Simulation summary

- triclinic Cu$_{32}$Cd$_{15}$CoO$_{64}$ (space group P1): r2SCAN+U (remark: the magnetic order is undecided) magnetization M 0.0 μB per atom
- hexagonal Co$_{15}$Ni$_2$Pd (space group P$\bar{6}$2m): r²SCAN bulk elastic modulus 223 GPa
- Ag2AuZn3 (space group Fmmm): r²SCAN volume-normalised absorption cross-section of a small spherical particle in water over 400–700 nm 16 μm²/μm³, volume-normalised absorption cross-section of a small spherical particle in water over 700–1350 nm 2.3 μm²/μm³
- Hf4SiN3 (space group P63/mmc): r²SCAN formation energy from the elements -1.5 eV per atom
- NiAs-type ScTe, dilute Zn solute: r2SCAN+rVV10 (remark: it replaces Te; with a chemical potential of -2.6 eV for the replaced atom) heat of solution with respect to the pure elemental solute -0.02 eV
- tetragonal BaSrW$_2$O$_8$ (space group I$\bar{4}$m2): r²SCAN average Bader volume per Ba atom 23.4 Å³, average Bader volume per Sr atom 17.8 Å³, average Bader volume per W atom 11.8 Å³, average Bader volume per O atom 19.1 Å³
- monoclinic BiBO$_3$ (space group P2$_1$/c), holes: r2SCAN+SOC Seebeck coefficient α for a doping density of 1e+18/cm³ at 900 K 690 μV/K, Seebeck coefficient α for a doping density of 1e+19/cm³ at 900 K 492 μV/K, Seebeck coefficient α for a doping density of 1e+20/cm³ at 900 K 298 μV/K, Seebeck coefficient α for a doping density of 1e+21/cm³ at 900 K 132 μV/K
- cubic CaMo$_2$Al$_{20}$ (space group Fd$\bar{3}$m): r²SCAN mass per unit volume 3.35 g/cm³, cohesive energy E$_c$ 3.87 eV per atom, density of states at the Fermi energy 0.393 per eV per atom